At the DFT-r2SCAN level, MnWO4 [P2/c] shows a total spin moment of 0.00 μB per formula unit. At the DFT-r2SCAN level, Y5Bi2O6F9 [Cm] shows a total spin moment of 0.00 μB per formula unit. At the r2SCAN+U level, TiVO4 [C2/m] (remark: the magnetic order is undecided) shows a total spin moment of 1.00 μB per formula unit. According to DFT-r2SCAN, PdPt2F9 [C2] has a total spin moment of 0.00 μB per formula unit. At the r2SCAN+rVV10 level, C22H16Cl2CuN8O8 [P-1] shows a total spin moment of 1.00 μB per formula unit. At the rev-vdW-DF2 level, Ca2In2S5 [P-3m1] shows a total spin moment of 0.00 μB per formula unit. At the r2SCAN+rVV10 level, Ta3GeN [Cmcm] shows a total spin moment of 0.00 μB per formula unit. At the r2SCAN+U level, LiZn2CoMn2O8 [P4_32_12] (remark: the magnetic order is undecided) shows a total spin moment of 0.00 μB per formula unit. According to HSE03, SmOBr [P4/nmm] (remark: other calculations of this phase find no net moment) has a total spin moment of 5.00 μB per formula unit. According to r2SCAN+rVV10, Ga2SiTe [I-42d] has a total spin moment of 0.00 μB per formula unit. At the DFT-PBEsol level, Hf3VFe8 [R3m] (remark: doubtful) shows a total spin moment of 10.87 μB per formula unit. According to DFT-HSE06, RuWO5 [P4/mmm] (remark: another spin order may be lower) has a total spin moment of 1.12 μB per formula unit.